DFT results

Q: What does r²SCAN+rVV10 give for glassy LaHfYTaO$_{x}$ (La:Hf:Y:Ta = 50:20:16:14) (remark: a learned potential made the glass; this method failed its lab check; its conductivities tend to be low)?
A: The Allen–Feldman κ at 600 K is 0.842 W/m·K.

Task: estimate the HSEsol result for orthorhombic AsCuK$_{2}$ (space group Cmcm, #63).
Answer: magnetization M 0.00 μB/atom